Computed values

When a-Zr75Ti18Si7 is calculated with r2SCAN meta-GGA (remark: a learned potential made the glass; some cells are partly ordered; this method failed its lab check), the thermal conductivity at 300 K is 5.16 W m-1 K-1, the 300 K electronic heat conductivity λe is 4.58 W m-1 K-1 and the lattice component of the thermal conductivity at 300 K is 0.58 W m-1 K-1.